Calculated properties

At the r²SCAN level, orthorhombic ScNiSi2 in Cmcm, no. 63 shows a resistivity × MFP, worst axis of 21.8 ×10⁻¹⁶ Ω m². According to r²SCAN, monoclinic Ca3NiZn in C2/m, no. 12 has an unscreened free-electron (Drude) plasma energy of 3.40 eV, a smallest principal value of unscreened ħω_p of 2.30 eV, a first (lowest) plasmon energy of 10.31 eV, a plasmonic quality factor −ε_1/ε_2 at 633 nm of 0.79, a solar absorptance α_s (opaque) of 34 % and a T_lum (film thickness 10 nm) of 41 %. At the PET-MAD-S 1.6 (machine-learned potential) level, a Li_i⁰ center in trigonal ZrPt3S2Se6 in P3m1, no. 156 (36-atom supercell, referenced to the pure elements) (remark: doubtful: it includes the strain energy of another functional's geometry) shows a defect formation energy of -1.7 eV. At the r²SCAN level, rhombohedral KAl(CO3)2 in R-3, no. 148 shows an effective mass of electrons of 1.30 m₀.